DFT results

r2SCAN meta-GGA gives Na3Ca3AlP4 [P6_3mc, #186] (temperature: 300 K) a 50% quantile of the κ_L-weighted phonon frequency distribution of 49 1/cm and a 90% quantile of the κ_L-weighted phonon frequency distribution of 168 1/cm.

r2SCAN meta-GGA predicts that InGa2P3 [I-4m2, #119] (+2.4% biaxial strain in (001), no Poisson relaxation) has a softest optical mode frequency at q = 0 (negative if unstable) of 79.28 1/cm.

r2SCAN meta-GGA predicts that Sc8AsSe3S4 [R-3m] has a shear modulus G of 55.6 GPa, a Young's modulus of elasticity of 140 GPa, a Poisson ratio (ν) of 0.26, a density ρ of 4.36 g/cm^3, a bulk modulus under hydrostatic loading of 95.8 GPa and a universal anisotropy index A^U of 1.0.

r²SCAN+rVV10 with HSE06 band edges gives a native sulfur interstitial in ordered BaSe0.25S0.75 [Cmmm, #65] (optimal growth conditions for forming the defect) a midgap formation energy of 1.33 eV.